When orthorhombic Ca2 Ga1 Sn1 [Amm2] is calculated with PET-OMAD-S (machine-learned potential), the cell volume V (Z = 2) is 219.3 Å³.
We ran SCAN0 on HfTe [I41md] and found that its conventional cell volume (8 atoms) is 180.5 Å³.
When tetragonal Au1 B1 [P4/nmm] is calculated with GGA-PBEsol, the unit cell volume is 48.54 Å³ and the number of formula units Z is 2.
We ran r²SCAN on triclinic Ge1 S3 Tl2 [P1̄] and found that its unit cell volume is 333.6 Å³ and its number of formula units Z is 2.
We ran PET-OMat-S (machine-learned potential) on orthorhombic Hf1 La6 Sc2 [Immm] and found that its unit cell volume is 577.8 Å³ and its number of atoms in the cell is 18.
We ran GGA-PBE on tetragonal B8 Ba1 C1 [P4/mmm] and found that its volume of the conventional unit cell (20 atoms) is 217.2 Å³.
We ran HSE on Ta2MoRh [P4/mmm] and found that its unit cell volume is 64.71 Å³ and its number of atoms in the cell is 4.
When tetragonal C5 Ti4 [I4/m] is calculated with DFT-LDA, the unit cell volume (18 atoms) is 190.8 Å³.
We ran MS-B86bl on Co5Al4Ge [P4/mmm] and found that its unit cell volume is 115.4 Å³ and its number of formula units Z is 1.
When mullite-type Bi₂Ga₄O₉ is calculated with r2SCANh, the unit cell volume (Z = 2) is 387.6 Å³.
When triclinic Fe1 Rh2 Te4 [P1̄] is calculated with r²SCAN, the unit cell volume (7 atoms) is 158.4 Å³.
When hexagonal manganese phosphide [P6₃/mmc] is calculated with GGA-PBEsol (remark: not the ground state; doubtful: it relaxed to a cell whose proportions differ from the given one's by over 8%), the volume of the conventional unit cell is 48.21 Å³ and the number of formula units Z is 2.
We ran GGA-PBEsol on Sr2SnTiO6 [Fm-3m] and found that its unit cell volume is 503.1 Å³, its number of atoms in the cell is 40 and its volume per atom is 12.58 Å³.
When monoclinic Al2 As1 Ga6 P4 Sb3 [Cm] is calculated with GGA-PBEsol, the unit cell volume is 748.0 Å³, the number of formula units Z is 2 and the volume per atom is 23.38 Å³.
We ran r²SCAN on rhombohedral Np1 O6 Sr3 [R3̄] and found that its unit cell volume (hexagonal axes) is 1040 Å³, its number of formula units Z is 6 and its volume per atom is 17.33 Å³.
When AlN [F-43m] is calculated with r2SCAN+rVV10, the cell volume is 83.20 Å³, the number of formula units Z is 4 and the volume per atom is 10.40 Å³.
We ran HSE on cubic Br6 Cr1 Cs2 In1 [Fm3̄m] (remark: not the ground state) and found that its cell volume is 1445 Å³ and its number of formula units Z is 4.
When L12 YTl₃ is calculated with MACE-MPA-0 (machine-learned potential), the unit-cell volume (4 atoms) is 109.1 Å³.
When rhombohedral La1 O2 Sc1 [R3̄m] is calculated with SevenNet-l3i5 (machine-learned potential), the volume of the unit cell (hexagonal axes) is 237.6 Å³ and the number of formula units Z is 3.
We ran WC on cubic nickel germanide [Pm3̄m] and found that its volume of the unit cell is 25.26 Å³ and its number of atoms in the cell is 2.
When rhombohedral ordered Cs₁.₅Li₁.₅Sb [R3̄m] is calculated with WC, the cell volume (hexagonal axes, 24 atoms) is 911.6 Å³.
When rhombohedral niobium disulfide [R3̄m] is calculated with r2SCAN+rVV10, the cell volume V (hexagonal axes) is 180.1 Å³ and the number of atoms in the cell is 9.
We ran r2SCAN+rVV10 on monoclinic Ge1 La1 O6 P1 [P2₁/c] and found that its unit-cell volume is 439.2 Å³ and its number of atoms in the cell is 36.
We ran r²SCAN on hexagonal BABF [P6₃/m] and found that its volume of the unit cell (16 atoms) is 193.9 Å³.